DFT results

Crystal & Symmetry & Functional & Unit cell volume (Z = 2) [Å³] & Volume per atom [Å³] \\
\hline
Cs₂NbSBr₅ & I4mm, no. 107 & r2SCAN meta-GGA & 634.1 & 35.23 \\